Computed values

Compound & Space group & System & Functional & Remark & Result & experimental value \\
\hline
VPd2 & Immm & - & r2SCAN meta-GGA & - & mean spins with what they induce (V) 1.61 μB & - \\
theta-TaN & P-6m2 & +1.5% biaxial strain in the (10-10) plane & HSE06 hybrid DFT & - & calculated band gap 0.0 eV & unstrained TaN (ε, hexagonal B35): band gap 0 eV (a metal, no gap) \\
K2Pb(SeO3)2 & R-3m & - & r²SCAN shifted to the HSE06 gap & - & onset of direct absorption at 1 per μm 4.86 eV; calculated onset above band gap 0.46 eV; onset of direct absorption at 10 per μm 4.97 eV; direct absorption at 589 nm 0.00 per μm; efficiency of an ideal solar cell 0.5 μm thick by direct absorption 0.0 % & - \\
calcium tin sulfide (CaSn2S3) & I4/mmm & holes & HSE06 with spin–orbit coupling & - & Seebeck coefficient at 600 K (doping 1e+18 per cm³) 383 μV/K; Seebeck coefficient at 600 K (doping 1e+19 per cm³) 282 μV/K; Seebeck coefficient at 600 K (doping 1e+20 per cm³) 117 μV/K & - \\
Rb3K2TlCl6 & C2/m & - & r²SCAN+rVV10 & - & electron density of states mass 1.4 m_e; effective density of conduction states at 300 K 4e+19 per cm³; distance to the next conduction band 0.45 eV; hole mass 6.1 m_e; hole density of states mass 9.9 m_e; effective density of valence states at 300 K 7.8e+20 per cm³ & - \\
sodium gallium iodide (Na2GaI3) & Immm & - & PET-MAD-S 1.6 (machine-learned potential) & without LO-TO splitting & top optical phonon 140 cm-1 & - \\
hafnium tantalum silicide (Hf2Ta3Si4) & P21/c & - & GAM & doubtful: it includes the strain energy of another functional's geometry & energy of formation -1.1 eV/atom & - \\
Zn3Mo2O9 & P21/m & - & r2SCAN meta-GGA & - & net moment 0.0 μB/atom & - \\
melt-quenched amorphous WO3 & - & holes trapped by the film itself & HSE06 hybrid DFT & this method missed its lab check; a learned potential made the glass & standard deviation over sites of the vertical level above valence band (charge +1 to 0) 0.21 eV & - \\
intermetallic NiPd8Cu2 & C2/m & - & r²SCAN with spin–orbit coupling & - & spin magnetisation 0.24 T & - \\
zinc manganese tungsten oxide (Zn2MnWO6) & R3 & - & HSE06 hybrid DFT & - & calculated least direct gap 3.13 eV; calculated band gap with spin-orbit coupling 3.05 eV & - \\
francium potassium gold antimonide (FrK2Au3Sb2) & R-3m & - & r²SCAN+rVV10 & - & field gradient Vzz (Sb) 1.66 ×10²¹ V/m²; field gradient's asymmetry (Sb) 0.00; quadrupole coupling size (Sb) 21.8 MHz; highest NQR line (Sb) 6.54 MHz & - \\
Hf4C2TeSe & R3m & 1 + 1 superlattice & r2SCAN meta-GGA & - & energy of formation -1.1 eV/atom & - \\
CoVAsO6 & P-31c & - & r²SCAN+U & - & gap slope with pressure -19.4 meV/GPa; calculated gap slope with log volume 2.88 eV; calculated least direct gap slope with log volume 3.48 eV; log moment slope with log volume 0.06; hydrostatic bulk modulus 148 GPa & - \\
barium lead hafnium sulfide (BaPb2Hf2S7) & Cmc21 & - & r2SCAN meta-GGA & - & calculated band gap 1.5 eV & - \\
Sr2NiAu & Amm2 & - & r2SCAN meta-GGA & - & wavelength (dip in reflectance) 690 nm; reflectance (dip in reflectance) 49 % & - \\